First-principles data

r2SCAN+rVV10 predicts that monoclinic Fe₅Pd (space group P2/m, no. 10) has a calculated electronic band gap of 0.00 eV. TM predicts that cubic Ag₃SO₄F (space group P-43m, no. 215) (under uniaxial strain of -3% in the [110] direction) has an energy relative to the unstrained structure of 1.010 meV per atom and a uniaxial stress σ (positive in tension) of -0.804 GPa.